Simulation summary

At the r2SCAN level, MnPtGe (Pnma) shows a volume of the unit cell (12 atoms) of 194.0 Å³.
At the r2SCAN level, the Os-Ir-Al compound OsIr7Al8 (#221) shows a conventional cell volume (16 atoms) of 214.1 Å³ and a volume per atom of 13.38 Å³.
At the PBE0 level, MnLi31O8SCl15 (#99) shows a unit-cell volume (Z = 1) of 744.8 Å³ and a volume per atom of 13.30 Å³.
At the rSCAN level, yttrium scandium aluminum oxide (Y2ScAlO6) (#148) shows a unit cell volume (hexagonal axes, 30 atoms) of 338.6 Å³.